DFT results

SbAsP2Se6 (space group P1, #1), without spin polarization; vdW-DF-cx; E_form -0.06 eV atom⁻¹
Ni3Ga (space group P63/mmc); r²SCAN+rVV10; E_form -0.27 eV atom⁻¹
Cr2ZrH4 (space group I4_1/a, #88), without spin polarization; r2SCAN; E_form -0.08 eV atom⁻¹
AlCu2Pt (space group Fm-3m, #225); WC; E_form -0.35 eV atom⁻¹
VReO6 (space group C2); r2SCAN; E_form -1.98 eV atom⁻¹
ScI3O9 (space group P6_3, #173); r2SCAN; E_form -0.99 eV atom⁻¹
Li4CoO3(O2) (space group C2/m); r²SCAN+U; E_form -1.61 eV atom⁻¹
MgZn2O3 (space group C2/m), C2/m order with 50% unlike pairs; MACE-MPA-0 (machine-learned potential); E_form -1.90 eV atom⁻¹
Y4SrAs4 (space group I4/mmm, #139); r2SCAN; E_form -1.58 eV atom⁻¹
CaMgIn (space group P-62m); PBEsol; E_form -0.37 eV atom⁻¹
Si2H (space group R-3m, #166); HSE06+D3; E_form 0.05 eV atom⁻¹
TiTaWAl5 (space group P4/mmm); r2SCAN; E_form -0.25 eV atom⁻¹
K2GeTeO6 (space group P-31c); HSE06+D3; E_form -1.63 eV atom⁻¹
Sr3AsN (space group Pnma, #62); r²SCAN+rVV10; E_form -1.14 eV atom⁻¹
Ti2Cu2Be15 (space group R-3m); r2SCAN; E_form -0.20 eV atom⁻¹
CdCu4Er (space group F-43m, #216); PBE; E_form -0.26 eV atom⁻¹
Sn2CO6 (space group C222, #21); PBEsol; E_form -1.13 eV atom⁻¹
W4S7Se (space group Cm, #8); r²SCAN+rVV10 (remark: doubtful: it includes the strain energy of another functional's geometry); E_form -0.92 eV atom⁻¹
anti-PbCl2-type Cs2Se; rev-vdW-DF2; E_form -1.14 eV atom⁻¹
Hg6Er2Ca (space group P6/mmm, #191); r2SCAN; E_form -0.48 eV atom⁻¹
AlLaSiH (space group P3m1, #156); r2SCAN; E_form -0.60 eV atom⁻¹
GaCuPd2 (space group I4/mmm, #139); r2SCAN; E_form -0.48 eV atom⁻¹
Ce2CsAs3 (space group P-3m1, #164); r²SCAN+rVV10; E_form -1.20 eV atom⁻¹
HfMoO4(TeO3) (space group P21/m); r²SCAN+D4; E_form -2.31 eV atom⁻¹
AuPrSb2 (space group P4/nmm, #129); r²SCAN+rVV10; E_form -0.81 eV atom⁻¹
Sn3Ac2RaO10 (space group P4/mmm, #123); HSE06; E_form -2.35 eV atom⁻¹
ZrRuPtSi2 (space group I-4m2); r2SCAN; E_form -0.93 eV atom⁻¹
AlScN2 (space group P-4m2, #115); PET-OMAD-S (machine-learned potential); E_form -1.51 eV atom⁻¹
FeHPO3 (space group C2/m, #12); r²SCAN+U; E_form -1.74 eV atom⁻¹
CoO2H2 (space group Fdd2, #43); r2SCAN; E_form -1.04 eV atom⁻¹ [experiment: CoO2H2 (P-3m1): formation enthalpy -539.7 kJ/mol (298 K, pink form)]
BeB2Se4 (space group Pc, #7); r2SCAN; E_form -0.36 eV atom⁻¹
SnOsLa (space group C2/m, #12); r2SCAN; E_form -0.39 eV atom⁻¹